| crystal | space group | case | method | remark | result |
|---|---|---|---|---|---|
| TiGa₅Y₃O₁₄ | P321 | electrons as charge carriers | HSE06 with spin–orbit coupling | - | absolute Seebeck coefficient S(T = 600 K) at doping level N = 1e+18 cm⁻³ -712 uV/K; absolute Seebeck coefficient S(T = 600 K) at doping level N = 1e+19 cm⁻³ -513 uV/K; absolute Seebeck coefficient S(T = 600 K) at doping level N = 1e+20 cm⁻³ -314 uV/K; absolute Seebeck coefficient S(T = 600 K) at doping level N = 1e+21 cm⁻³ -110 uV/K |
| ScLaGe₂O₇ | C2 | - | DFT (r2SCAN) | - | average vibrational frequency of the lanthanum atoms 134 1/cm; average vibrational frequency of the scandium atoms 281 1/cm; average vibrational frequency of the germanium atoms 299 1/cm; average vibrational frequency of the oxygen atoms 446 1/cm |
| CaAs | P6̄2m | electrons as charge carriers | HSE06 with spin–orbit coupling | - | maximum power factor per unit relaxation time (PF/τ) at 300 K 17 ×10¹⁰ W/(m K² s); maximum power factor per unit relaxation time (PF/τ) at 600 K 54 ×10¹⁰ W/(m K² s); maximum power factor per unit relaxation time (PF/τ) at 900 K 100 ×10¹⁰ W/(m K² s) |
| Nb₄FeTe₄ | Pbam | - | r²SCAN+rVV10 | - | elastic stiffness constant C44 14.4 GPa; elastic stiffness constant C55 12.5 GPa; elastic stiffness constant C66 12.1 GPa |
| Mn7Al2 | P-3m1 | - | DFT-PBEsol | doubtful | DOS within ~0.2 eV of EF 1.014 states/eV per atom; spin polarization near the Fermi level 79.16 %; isotropic shear modulus μ (Hill approximation) 108.0 GPa; E_Hill 270.5 GPa; C11 339.4 GPa; C12 99.80 GPa |
| wurtzite-kesterite ZnCu₂SiS₄ | - | Zn vacancy (V_Zn) | r²SCAN with HSE06 band edges | further charges may be stable | (2-/1-) level relative to the valence band maximum 0.49 eV; (2-/1-) level's depth below the conduction band minimum 2.57 eV |
| La2MgGeO6 | R-3 | - | DFT (r2SCAN) | - | DOS effective mass md* of the conduction band 3.1 mₑ; effective density of states in the conduction band at 300 K 1.4e+20 cm^-3; E_CB2 − E_CB1 0.00 eV; mh* 1.9 mₑ; density-of-states mass md* for holes 10 mₑ; hole effective density of states (Nv) at 300 K 8.5e+20 cm^-3 |
| Ag2Ga2TeSe3 | C2 | (001) surface, ending in Se over Ga, from the bulk band edges | r²SCAN+rVV10 | - | surface EA 4.81 eV |
| Ti2V2Al | I4/mmm | - | DFT (r2SCAN) | - | plasma energy ħω_p 3.18 eV; √⟨v_F²⟩ 2.73 ×10⁵ m/s; ρλ 14.1 ×10⁻¹⁶ Ω m²; plasma frequency along the direction where it is lowest 1.85 eV; maximum plasma energy ħω_p 3.67 eV; ρ × λ (best axis) 10.7 ×10⁻¹⁶ Ω m² |
| Cd4Be3Si3O12Se | P-43n | - | hybrid DFT (HSE06) | - | computed energy band gap 4.41 eV |
| ZnPdGd | P6̄2m | - | DFT (r2SCAN) | - | orbital-resolved DOS at EF for Gd 5d (eV⁻¹ per Gd atom) 1.02; orbital-resolved DOS at EF for Gd 4f (eV⁻¹ per Gd atom) 0.060; orbital-resolved DOS at EF for Pd 4d (eV⁻¹ per Pd atom) 0.14; orbital-resolved DOS at EF for Zn 3d (eV⁻¹ per Zn atom) 0.007 |
| In₂Pt₃Mg₂ | R3̄m | - | DFT (r2SCAN) | - | absorptive part of the interband relative permittivity at 3 eV 9.1; absorptive part of the interband relative permittivity at 5 eV 5.6 |
| SnTiHf₂S₈ | P3m1 | neutral Sn-on-Hf antisite (Sn_Hf) (site 2 of 2), supercell of 36 atoms | r²SCAN+D3(BJ) | - | average outward breathing displacement of the defect's nearest neighbours 0.025 Å; maximum atomic displacement in the host lattice 0.027 Å |
| In₂Ga₄PSb₅ | P3m1 | +2.4% (112̄0) biaxial strain | MACE-MPA-0 (machine-learned potential) | - | E(ε) − E(0) 9.851 meV/atom; average of the two in-plane principal stresses (tension taken as positive) 2.114 GPa |
| Tl24SrZn7Cl40 | I-4m2 | - | HSEsol | - | V/N 27.8 Å³/atom |
| HfAgCsS₃ | P2₁/m | - | r²SCAN+rVV10 shifted to the HSE06 gap | - | long-wavelength index of refraction 2.42; ε∞ 5.86; index of refraction n for 589 nm light 2.61; Δn (long-wavelength limit) 0.197; optical birefringence at 589 nm 0.292; direct optical absorption onset E_onset at 1 μm⁻¹ 2.52 eV |